Computed values

Mg4PdIn2 in Cmmm by r2SCAN -> reflectance (450 nm) 65 %, reflectance (550 nm) 65 %, reflectance (633 nm) 65 %, reflectance (650 nm) 65 %
Au3Bi4Sm3 in I-43d, Bi vacancy, in the growth that favours it most by r²SCAN+rVV10 with HSE06 band edges -> formation energy with Fermi level at valence band top (charge +3) 1.69 eV, formation energy with Fermi level at valence band top (charge +1) 1.66 eV, formation energy with Fermi level at valence band top (charge 0) 2.16 eV, formation energy with Fermi level at valence band top (charge -1) 2.73 eV, formation energy with Fermi level at valence band top (charge -2) 3.55 eV, formation energy with Fermi level at valence band top (charge -3) 4.43 eV
PtRu5Y6 in Immm by r2SCAN -> states at the Fermi level per eV per atom of its element (Y 4d) 0.36, states at the Fermi level per eV per atom of its element (Ru 4d) 0.46, states at the Fermi level per eV per atom of its element (Pt 5d) 0.15
Ag5Ba2LaS6 in C2/m, holes by HSE06 + spin-orbit coupling -> Seebeck coefficient at 600 K (doping 1e+18 per cm³) 623 μV/K, Seebeck coefficient at 600 K (doping 1e+19 per cm³) 426 μV/K, Seebeck coefficient at 600 K (doping 1e+20 per cm³) 238 μV/K, Seebeck coefficient at 600 K (doping 1e+21 per cm³) 100 μV/K